{"compound": "SrLa7Cr4Ru4O24", "space_group": "Pm", "method": "DFT (r2SCAN)", "volume [Å³/atom]": 12}
{"compound": "HfOSc₂V", "space_group": "P4/mmm, No. 123", "method": "DFT-PBEsol", "remark": "not the ground state", "volume [Å³/atom]": 16}
{"compound": "Hg₅S₂Te₄Zn", "space_group": "P3m1, No. 156", "system": "-1% uniaxial deformation along [11̄00]", "method": "DFT-PBEsol", "volume [Å³/atom]": 30}
{"compound": "Ag₂Cl₆TlV", "space_group": "P1, No. 1", "method": "r2SCAN+U+rVV10", "volume [Å³/atom]": 25}